Calculated properties

AuRhNb6 (Pm-3) | SevenNet-l3i5 (machine-learned potential) | unit cell volume: 141.8 Å³ | number of formula units Z: 1 | volume per atom: 17.73 Å³
ordered CuIn0.5Al0.5O2 (P-3m1) | DFT-PBE | unit cell volume (8 atoms): 97.77 Å³
YF3 (R-3c) | RPBE (remark: doubtful) | unit cell volume (hexagonal axes, 24 atoms): 512.8 Å³
ZrSi4Ge5 (R3m) | DFT (LDA) | unit cell volume (hexagonal axes): 674.1 Å³ | number of atoms in the cell: 30
Sn3SiGe4 (Amm2) | GFN1-xTB (tight binding) (remark: doubtful: it relaxed to a cell whose proportions differ from the given one's by over 8%) | unit cell volume: 312.3 Å³ | number of formula units Z: 2
ZrNbV4 (F-43m) | DFT-r2SCAN | unit cell volume (Z = 4): 377.2 Å³
MoTiS4 (P-6m2) | GFN1-xTB (tight binding) (remark: doubtful: it relaxed to a cell whose proportions differ from the given one's by over 8%) | unit cell volume: 105.6 Å³ | number of formula units Z: 1
rutile-type ZrO2 (P42/mnm) | MACE-MPA-0 (machine-learned potential) | unit cell volume (Z = 2): 79.98 Å³
BiAc2H3 (C2/m) | DFT-r2SCAN | unit cell volume: 522.0 Å³ | number of atoms in the cell: 24 | volume per atom: 21.75 Å³
Zr4AlN3 (Pm-3m) | DFT-r2SCAN | unit cell volume (8 atoms): 113.0 Å³
Ta2TiN (P4/nmm) | PET-OMAD-S (machine-learned potential) | unit cell volume: 110.3 Å³ | number of formula units Z: 2 | volume per atom: 13.78 Å³
MgCaBa (I4mm) | MS1 | unit cell volume (Z = 2): 256.5 Å³